zincblende SiGe was studied in r2SCAN meta-GGA, where its cell volume equals 171.6 Å³ and its number of formula units Z equals 4.
MnAl3 (space group Cmcm) was studied in r2SCAN meta-GGA, where its cell volume (Z = 4) equals 233.8 Å³ and its volume per atom equals 14.61 Å³.
Within DFT (PBEsol), MgZn2Sc2O6 (space group R3m) is found to have a unit-cell volume (hexagonal axes) of 398.1 Å³, a number of formula units Z of 3 and a volume per atom of 12.06 Å³.
Within HSE06 hybrid DFT, AlCu5 (space group P2/m) is found to have a cell volume of 74.45 Å³ and a number of atoms in the cell of 6.
Within PET-OMat-S (machine-learned potential), Fe2CoNi3O8 (space group R-3m) is found to have a unit cell volume (hexagonal axes, 42 atoms) of 431.7 Å³.
NiAg7 (space group I4/mmm) was studied in EAM (force field), where its conventional cell volume (16 atoms) equals 263.8 Å³.
Within GFN1-xTB (tight binding), GeSn6C (space group P3m1) is found to have a unit cell volume of 212.8 Å³, a number of atoms in the cell of 8 and a volume per atom of 26.60 Å³.
Within r2SCAN meta-GGA, PbTi2SnO6 (space group R3m) is found to have a conventional cell volume (hexagonal axes, Z = 3) of 378.0 Å³.